* I<sub>17</sub>Li<sub>13</sub> (C2): G0W0 from r2SCAN (with r2SCAN's spin-orbit coupling added) calculated minimum direct band gap (G0W0+SOC) 2.87 eV, calculated difference between the direct and fundamental band gaps (G0W0+SOC) 0.13 eV
* zinc-blende beryllium selenide: G0W0 from r2SCAN (with r2SCAN's spin-orbit coupling added) calculated minimum direct band gap (G0W0+SOC) 5.99 eV, calculated difference between the direct and fundamental band gaps (G0W0+SOC) 1.87 eV
* Cd(SH)Cl (P63mc): G0W0 from r2SCAN (with r2SCAN's spin-orbit coupling added) calculated minimum direct band gap (G0W0+SOC) 4.35 eV, calculated difference between the direct and fundamental band gaps (G0W0+SOC) 0.00 eV
* monoclinic gallium(III) sulfide: G0W0 from r2SCAN (with r2SCAN's spin-orbit coupling added) calculated minimum direct band gap (G0W0+SOC) 3.38 eV, calculated difference between the direct and fundamental band gaps (G0W0+SOC) 0.00 eV
* Ta2Sb4O11 (P-1): G0W0 from r2SCAN (with r2SCAN's spin-orbit coupling added) calculated minimum direct band gap (G0W0+SOC) 4.35 eV, calculated difference between the direct and fundamental band gaps (G0W0+SOC) 0.00 eV